DFT results

Task: estimate the r2SCAN result for Sc6Ge2AsS3 in C2/m.
Answer: interband ε2 at 0.5 eV 3.1, interband ε2 at 0.75 eV 8.3, interband ε2 at 1 eV 10, interband ε2 at 1.25 eV 12, interband ε2 at 1.5 eV 13 and interband ε2 at 2 eV 13

Q: What does r2SCAN give for La2MgNi4Sn3 in P-4m2?
A: The interband ε2 at 0.5 eV is 81, the interband ε2 at 0.75 eV is 35, the interband ε2 at 1 eV is 21, the interband ε2 at 1.25 eV is 19, the interband ε2 at 1.5 eV is 18 and the interband ε2 at 2 eV is 12.

Task: estimate the r2SCAN result for CuIr8 in I4/mmm.
Answer: interband ε2 at 3 eV 18 and interband ε2 at 5 eV 7.1

Q: What does r2SCAN give for AuPdCaGe2 in I-4m2?
A: The interband ε2 at 3 eV is 11 and the interband ε2 at 5 eV is 6.7.

Task: estimate the r2SCAN result for Ga3MgBa2 in Cm.
Answer: interband ε2 at 3 eV 15 and interband ε2 at 5 eV 3.9

Task: estimate the r2SCAN result for Ca2Rh5B4 in Fmmm.
Answer: interband ε2 at 3 eV 11 and interband ε2 at 5 eV 7.3

Q: What does r2SCAN give for IrNi in C2/m?
A: The interband ε2 at 3 eV is 18 and the interband ε2 at 5 eV is 5.7.

Task: estimate the r2SCAN result for MoHfP in P-62m.
Answer: interband ε2 at 0.5 eV 31, interband ε2 at 0.75 eV 27, interband ε2 at 1 eV 20, interband ε2 at 1.25 eV 15, interband ε2 at 1.5 eV 14 and interband ε2 at 2 eV 20

Task: estimate the r2SCAN result for Hf4C2Se in R-3m.
Answer: interband ε2 at 0.5 eV 1.6, interband ε2 at 0.75 eV 12, interband ε2 at 1 eV 31, interband ε2 at 1.25 eV 31, interband ε2 at 1.5 eV 28 and interband ε2 at 2 eV 16

Task: estimate the r2SCAN result for GaMgSi in Pnma.
Answer: interband ε2 at 0.5 eV 74, interband ε2 at 0.75 eV 48, interband ε2 at 1 eV 47, interband ε2 at 1.25 eV 39, interband ε2 at 1.5 eV 37 and interband ε2 at 2 eV 26

Q: What does r2SCAN give for Al8Pd3Y3 in C2/m?
A: The interband ε2 at 0.5 eV is 61, the interband ε2 at 0.75 eV is 48, the interband ε2 at 1 eV is 42, the interband ε2 at 1.25 eV is 35, the interband ε2 at 1.5 eV is 28 and the interband ε2 at 2 eV is 21.

Q: What does r2SCAN give for Zn2Au4Sr3 in C2/m?
A: The interband ε2 at 0.5 eV is 68, the interband ε2 at 0.75 eV is 38, the interband ε2 at 1 eV is 23, the interband ε2 at 1.25 eV is 16, the interband ε2 at 1.5 eV is 14 and the interband ε2 at 2 eV is 12.

Task: estimate the r2SCAN result for Ru4DyB4 in I4_1/acd.
Answer: interband ε2 at 3 eV 18 and interband ε2 at 5 eV 8.8

Q: What does r2SCAN give for SrNb3S6 in P63/mcm?
A: The interband ε2 at 3 eV is 8.5 and the interband ε2 at 5 eV is 10.

Task: estimate the r2SCAN result for GaZnScGe in Pmmm.
Answer: interband ε2 at 0.5 eV 43, interband ε2 at 0.75 eV 35, interband ε2 at 1 eV 28, interband ε2 at 1.25 eV 31, interband ε2 at 1.5 eV 34 and interband ε2 at 2 eV 27

Q: What does r2SCAN give for AlRu2La2 in Immm?
A: The interband ε2 at 0.5 eV is 35, the interband ε2 at 0.75 eV is 42, the interband ε2 at 1 eV is 31, the interband ε2 at 1.25 eV is 30, the interband ε2 at 1.5 eV is 23 and the interband ε2 at 2 eV is 21.

Q: What does r2SCAN give for Al6CuCa in P4/mmm?
A: The interband ε2 at 0.5 eV is 41, the interband ε2 at 0.75 eV is 41, the interband ε2 at 1 eV is 33, the interband ε2 at 1.25 eV is 25, the interband ε2 at 1.5 eV is 26 and the interband ε2 at 2 eV is 28.

Task: estimate the r2SCAN result for ZrHfO in P3m1.
Answer: interband ε2 at 3 eV 12 and interband ε2 at 5 eV 6.9

Q: What does r2SCAN give for BiAg2Pd2 in C2/m?
A: The interband ε2 at 3 eV is 10 and the interband ε2 at 5 eV is 5.7.

Q: What does r2SCAN give for Mo5VSi2 in P-4m2?
A: The interband ε2 at 0.5 eV is 65, the interband ε2 at 0.75 eV is 48, the interband ε2 at 1 eV is 40, the interband ε2 at 1.25 eV is 32, the interband ε2 at 1.5 eV is 36 and the interband ε2 at 2 eV is 36.

Task: estimate the r2SCAN result for PtPd5Mg2 in Pbam.
Answer: interband ε2 at 3 eV 12 and interband ε2 at 5 eV 5.0

Task: estimate the r2SCAN result for Zn2Pd4ScY in R-3m.
Answer: interband ε2 at 3 eV 9.0 and interband ε2 at 5 eV 7.2

Q: What does r2SCAN give for CuAg3Au4 in I4/mmm?
A: The interband ε2 at 3 eV is 7.7 and the interband ε2 at 5 eV is 4.7.

Task: estimate the r2SCAN result for PdRuLa2 in P4/mmm.
Answer: interband ε2 at 3 eV 14 and interband ε2 at 5 eV 8.4

Task: estimate the r2SCAN result for Ag2Au in Cmcm.
Answer: interband ε2 at 3 eV 5.0 and interband ε2 at 5 eV 4.0

Task: estimate the r2SCAN result for In12CuCa4 in Im-3m.
Answer: interband ε2 at 0.5 eV 103, interband ε2 at 0.75 eV 70, interband ε2 at 1 eV 76, interband ε2 at 1.25 eV 54, interband ε2 at 1.5 eV 32 and interband ε2 at 2 eV 17

Q: What does r2SCAN+rVV10 give for tungsten diselenide in C2/m?
A: The interband ε2 at 0.5 eV is 24, the interband ε2 at 0.75 eV is 19, the interband ε2 at 1 eV is 12, the interband ε2 at 1.25 eV is 7.9, the interband ε2 at 1.5 eV is 7.5 and the interband ε2 at 2 eV is 5.9.

Task: estimate the r2SCAN result for Al4GaIrY in P4/mmm.
Answer: interband ε2 at 3 eV 13 and interband ε2 at 5 eV 13

Task: estimate the r2SCAN+rVV10 result for SnCsI4 in Cmcm.
Answer: interband ε2 at 3 eV 2.5 and interband ε2 at 5 eV 3.1

Task: estimate the r2SCAN+rVV10 result for Ta2NiTe6 in C2/m.
Answer: interband ε2 at 3 eV 10 and interband ε2 at 5 eV 9.8

Task: estimate the r2SCAN result for Ga2Cu2Ca in I4/mmm.
Answer: interband ε2 at 0.5 eV 49, interband ε2 at 0.75 eV 33, interband ε2 at 1 eV 23, interband ε2 at 1.25 eV 16, interband ε2 at 1.5 eV 16 and interband ε2 at 2 eV 12

Q: What does r2SCAN give for MnNi2Au in P4/mmm?
A: The interband ε2 at 3 eV is 16 and the interband ε2 at 5 eV is 5.0.